Crystal  Symmetry  Functional  Result
RhAl₄  R3̄m, No. 166  AM05  N(E) within ~0.2 eV of E_F 0.501 states/eV per atom
TaRu₃  I4/mmm, No. 139  SCAN+rVV10  N(E) within ~0.2 eV of E_F 0.949 states/eV per atom; average v_F 4.786 10⁵ m/s
AuCd₅Ga₄  R3̄m, No. 166  DFT (PBEsol)  N(E) within ~0.2 eV of E_F 0.322 states/eV per atom; Voigt–Reuss–Hill shear modulus 12.44 GPa; VRH Young's modulus 34.98 GPa; C11 97.53 GPa; C12 60.86 GPa; C13 51.11 GPa
NbW₃  Immm, No. 71  DFT-LDA  N(E) within ~0.2 eV of E_F 0.392 states/eV per atom; Voigt–Reuss–Hill shear modulus 133.0 GPa; VRH Young's modulus 347.3 GPa; ΔE (vs. Fm3̄m phase) 10.16 meV/atom; Poisson's ratio (Voigt–Reuss–Hill average) 0.306; polycrystalline longitudinal sound velocity 5.282 km/s